BaMg2P2O8 (space group No. 147)
functional: PET-MAD-S 1.6 (machine-learned potential)
elastic stiffness coefficient c44: 22.36 GPa
isotropic Poisson ratio (VRH): 0.341
longitudinal acoustic velocity (polycrystalline average): 5.820 km s⁻¹
polycrystalline transverse sound velocity: 2.861 km s⁻¹
Debye characteristic temperature from elastic data: 385.4 K